| formula | space group | expt. | method | result |
|---|---|---|---|---|
| HfLi2S3 | C2/m | - | r²SCAN | cohesive energy with spin-orbit coupling 4.73 eV/atom |
| cubic strontium difluoride | - | formation enthalpy -1217 kJ/mol (fluorite) | r2SCAN+rVV10 | formation energy -4.28 eV per atom |
| Cs3KMn2Br9 | P-3m1 | - | r2SCAN+U+rVV10 | mean Bader charge (Cs) 0.87 e; mean Bader charge (K) 0.81 e; mean Bader charge (Mn) 1.40 e; mean Bader charge (Br) -0.69 e |
| Ta6O | C2/m | - | r²SCAN | shear modulus 84.9 GPa; Young's modulus 227 GPa; Poisson ratio 0.34; density 16.1 g/cm³; hydrostatic bulk modulus 230 GPa; universal anisotropy index 0.06 |